Computed values

La<sub>2</sub>O<sub>2</sub>Se (lanthanum oxyselenide) [P-3m1], N atom occupying an O lattice site, in the growth limit that most favours this defect / r²SCAN with HSE06 band edges / defect formation enthalpy with the Fermi energy at midgap: 0.29 eV